DFT results

GGA-PBEsol gives Mn2FeAs (space group F-43m) (+2% (110) biaxial strain) (remark: doubtful) a mass per unit volume of 8.729 g/cc, an avg. NN distance r_NN of 2.424 Å, a shortest Fe–neighbor distance in the first coordination shell of 2.418 Å, a longest Fe–neighbour distance in the first coordination sphere of 2.500 Å and an out-of-plane strain normal to (110) of -1.724 %.